According to DFT (r2SCAN), Sc5NbZn4 [P4/mmm] has an ε2^inter(0.5 eV) of 50, an ε2^inter(0.75 eV) of 24, an ε2^inter(1 eV) of 17, an ε2^inter(1.25 eV) of 15, an ε2^inter(1.5 eV) of 17 and an ε2^inter(2 eV) of 16.